DFT results

PBE+U gives ferrous molybdate (FeMoO₄) in I4₁md, no. 109 an altermagnetic (AM) stabilisation energy ΔE = min(E_non-AM) − min(EAM) of 20.0 meV per magnetic atom, an average altermagnetic spin splitting of 0.082 eV and a largest altermagnetic band splitting of 0.64 eV. DFT (PBEsol) predicts that Cu2Fe2TeS3 in C2 has an altermagnetic (AM) stabilisation energy ΔE = min(E_non-AM) − min(EAM) of 78.8 meV per magnetic atom, an average altermagnetic spin splitting of 0.093 eV, a largest altermagnetic band splitting of 0.43 eV and a current spin polarization along the optimal direction of 9 %.